{"compound": "monoclinic Ge₄NF₄Cl", "space_group": "Cm, #8", "method": "DFT (LDA)", "remark": "doubtful: it relaxed to a cell whose proportions differ from the given one's by over 8%", "conventional cell volume (20 atoms) [Å³]": 331.2}
{"compound": "orthorhombic CuSr₂F₆", "space_group": "Cmce, #64", "method": "DFT-PBEsol", "unit cell volume (36 atoms) [Å³]": 533.1, "volume per atom [Å³]": 14.81}
{"compound": "NiSb2", "space_group": "Fm-3m", "method": "optB88-vdW", "unit cell volume (12 atoms) [Å³]": 265.9, "volume per atom [Å³]": 22.16}
{"compound": "monoclinic GaFe₅", "space_group": "C2/m, #12", "method": "MACE-MPA-0 (machine-learned potential)", "unit cell volume (12 atoms) [Å³]": 146.2}
{"compound": "tetragonal InAgTe₂", "space_group": "I-42d, #122", "method": "DFT (r2SCAN)", "volume of the conventional unit cell (Z = 4) [Å³]": 545.3, "volume per atom [Å³]": 34.08}
{"compound": "monoclinic NbAlO₄", "space_group": "P2/c, #13", "method": "vdW-DF2", "volume of the conventional unit cell (Z = 2) [Å³]": 128.3}
{"compound": "orthorhombic Zn₂SiO₄", "space_group": "Cmmm, #65", "method": "DFT (r2SCAN)", "conventional cell volume (Z = 2) [Å³]": 134.7, "volume per atom [Å³]": 9.619}
{"compound": "NbSTe", "space_group": "P-3m1", "method": "PBE+D3(BJ)", "unit cell volume (6 atoms) [Å³]": 130.8}
{"compound": "rhombohedral SnTi₃O₈", "space_group": "R-3, #148", "method": "rigid-ion Morse (force field)", "unit cell volume (hexagonal axes) [Å³]": 367.3, "number of atoms in the cell": 36, "volume per atom [Å³]": 10.20}
{"compound": "orthorhombic AlCuMg₆", "space_group": "Amm2, #38", "method": "hybrid DFT (HSE06)", "volume of the unit cell (Z = 2) [Å³]": 320.2}
{"compound": "Sc2GaYN4", "space_group": "Imm2", "method": "DFT-PBEsol", "unit cell volume (Z = 4) [Å³]": 376.0}
{"compound": "V2In", "space_group": "I4/mmm", "method": "HISS", "unit-cell volume [Å³]": 93.19, "number of formula units Z": 2}
{"compound": "monoclinic ZrAg₂Tl₂Se₄", "space_group": "C2/m, #12", "method": "r²SCAN+rVV10", "cell volume V (18 atoms) [Å³]": 439.7}
{"compound": "Ta2CoIr5", "space_group": "Amm2", "method": "DFT (r2SCAN)", "conventional cell volume [Å³]": 231.7, "number of formula units Z": 2, "volume per atom [Å³]": 14.48}
{"compound": "cubic V₂Sc₂O₇", "space_group": "Fd-3m, #227", "method": "r²SCAN+U", "cell volume V [Å³]": 910.8, "number of atoms in the cell": 88}
{"compound": "monoclinic BiSeBr", "space_group": "P2₁/m, #11", "method": "HSE06+D3(BJ)", "unit cell volume (Z = 2) [Å³]": 181.5}